Calculated properties

Q: What does PET-OMAD-S (machine-learned potential) give for rhodium (Rh) [R-3m]?
A: The absolute entropy at 298.15 K is 30.32 J/(mol K).
Measurements on Rh (fcc, Fm-3m) find a standard entropy of 31.8 J/(mol K) (298 K).

Q: What does DFT (r2SCAN) give for Ti4CuSi4 [C2/m]?
A: The formation energy relative to the convex hull is 12 meV/atom, the cohesive energy per atom is 5.30 eV atom⁻¹, the DOS at the Fermi level is 0.45 per eV per atom, the bare electronic specific heat coefficient γ is 9.54 mJ/(mol K²) and the density ρ is 4.68 g/cc.